Calculated properties

Compound & Space group & Functional & Result \\
\hline
BaAgSi2 & Cmcm, no. 63 & r²SCAN & first-neighbor distance r(Si–Si) 2.37 angstrom; dNN(Ag–Si) 2.60 angstrom; dNN(Ba–Si) 3.41 angstrom \\
C15H10BrNO2 & Cc & r2SCAN+rVV10 & dNN(C–H) 1.08 angstrom; dNN(C–O) 1.21 angstrom; first-neighbor distance r(C–C) 1.35 angstrom; dNN(C–N) 1.37 angstrom; dNN(C–Br) 1.85 angstrom \\
Ca2LaYTe4 & P2/m, no. 10 & r2SCAN+rVV10 & dNN(Ca–Te) 3.10 angstrom; dNN(Y–Te) 3.13 angstrom; dNN(La–Te) 3.21 angstrom \\
CaGeSi & R-3m, no. 166 & r²SCAN & dNN(Ge–Si) 2.47 angstrom; dNN(Ca–Ge) 3.09 angstrom; dNN(Ca–Si) 3.09 angstrom \\
ScZrRuIr & F-43m, no. 216 & r²SCAN & dNN(Sc–Ir) 2.80 angstrom; dNN(Zr–Ru) 2.80 angstrom \\
Sr2CmRuO6 & P21/c & r²SCAN & dNN(Ru–O) 1.96 angstrom; shortest Cm–O bond length 2.28 angstrom; dNN(Sr–O) 2.53 angstrom \\
LiTl2PaS4 & P2/m, no. 10 & r2SCAN+rVV10 & dNN(Pa–S) 2.54 angstrom; dNN(Li–S) 2.62 angstrom; dNN(Tl–S) 3.16 angstrom \\
Pa2O4Se & R-3m, no. 166 & r²SCAN & dNN(Pa–O) 2.20 angstrom; dNN(O–Se) 3.09 angstrom \\
K3UTe4 & P2/c, no. 13 & r2SCAN+rVV10 & dNN(U–Te) 2.94 angstrom; dNN(K–Te) 3.37 angstrom \\
HgV2Se4 & C2/m, no. 12 & r2SCAN+rVV10 & dNN(V–Se) 2.46 angstrom; first-neighbor distance r(Hg–Hg) 3.36 angstrom \\
TiCrNi6 & P-6m2, no. 187 & r²SCAN & first-neighbor distance r(Ni–Ni) 2.44 angstrom; dNN(Cr–Ni) 2.51 angstrom; dNN(Ti–Ni) 2.51 angstrom \\
HfTi2C2 & R-3m & r²SCAN & dNN(Ti–C) 2.11 angstrom; dNN(Hf–C) 2.31 angstrom \\
Y6PTe3Se2 & C2/m, no. 12 & r2SCAN+rVV10 & dNN(Y–P) 2.72 angstrom; dNN(Y–Se) 2.88 angstrom; dNN(Y–Te) 3.08 angstrom \\
BaRh2O4 & Pmmn, no. 59 & r²SCAN & dNN(Rh–O) 2.04 angstrom; dNN(Ba–O) 2.55 angstrom \\
ScCuSi2 & Cmcm, no. 63 & r²SCAN & first-neighbor distance r(Si–Si) 2.26 angstrom; dNN(Cu–Si) 2.32 angstrom; dNN(Sc–Si) 2.92 angstrom \\
Ag4Zn3Al & I4/mmm & r²SCAN & dNN(Ag–Zn) 2.76 angstrom; dNN(Ag–Al) 2.77 angstrom \\
ZrTaAu & P4/nmm, no. 129 & r²SCAN & first-neighbor distance r(Ta–Ta) 2.84 angstrom; dNN(Zr–Au) 2.86 angstrom \\
Rb3NaCa2F9 & P-3m1, no. 164 & r²SCAN & dNN(Ca–F) 2.21 angstrom; dNN(Na–F) 2.23 angstrom; dNN(Rb–F) 3.06 angstrom \\
Cu6CoSnS8 & F-43m, no. 216 & r²SCAN & dNN(Co–S) 2.23 angstrom; dNN(Cu–S) 2.25 angstrom; dNN(Sn–S) 2.41 angstrom \\
La3RhO6 & R-3, no. 148 & r²SCAN & dNN(Rh–O) 2.09 angstrom; dNN(La–O) 2.37 angstrom \\
Ce4NpO10 & I4/mmm, no. 139 & r²SCAN & dNN(Np–O) 2.34 angstrom; dNN(Ce–O) 2.35 angstrom \\
Pb2AcFeO6 & R3, no. 146 & r2SCAN+U & dNN(Fe–O) 2.04 angstrom; dNN(Pb–O) 2.16 angstrom; dNN(Ac–O) 2.43 angstrom \\
cubic RbClO4 & F-43m & r²SCAN & dNN(Cl–O) 1.45 angstrom; dNN(Rb–O) 3.20 angstrom \\
Sr3Fe2O5 & Immm, no. 71 & r2SCAN+U & dNN(Fe–O) 1.99 angstrom; dNN(Sr–O) 2.50 angstrom \\
GaSb3Se6 & Cmc21, no. 36 & r2SCAN+rVV10 & dNN(Ga–Se) 2.39 angstrom; dNN(Sb–Se) 2.57 angstrom \\
La5SnTe4 & I4/m, no. 87 & r2SCAN+rVV10 & dNN(La–Sn) 3.19 angstrom; dNN(La–Te) 3.24 angstrom \\
Sr3Pt2Al9 & Immm & r²SCAN & dNN(Pt–Al) 2.53 angstrom; first-neighbor distance r(Al–Al) 2.69 angstrom; dNN(Sr–Al) 3.24 angstrom \\
MnCu6Ge2 & C2/m, no. 12 & r²SCAN & first-neighbor distance r(Cu–Cu) 2.46 angstrom; dNN(Cu–Ge) 2.53 angstrom; dNN(Mn–Cu) 2.57 angstrom \\
CaNi2Cu & R3m & r²SCAN & first-neighbor distance r(Ni–Ni) 2.33 angstrom; dNN(Ni–Cu) 2.38 angstrom; dNN(Ca–Ni) 2.74 angstrom \\
Cs2Si2S5 & C2/c, no. 15 & r2SCAN+rVV10 & dNN(Si–S) 2.03 angstrom; dNN(Cs–S) 3.42 angstrom \\
C14H10F4N2O4 & P-1, no. 2 & r2SCAN+rVV10 & dNN(H–O) 1.03 angstrom; dNN(C–H) 1.08 angstrom; dNN(C–O) 1.22 angstrom; dNN(C–F) 1.32 angstrom; dNN(C–N) 1.33 angstrom; first-neighbor distance r(C–C) 1.38 angstrom \\
La2Ga3Si2 & C2/m, no. 12 & r²SCAN & first-neighbor distance r(Si–Si) 2.35 angstrom; dNN(Ga–Si) 2.69 angstrom; dNN(La–Ga) 3.11 angstrom \\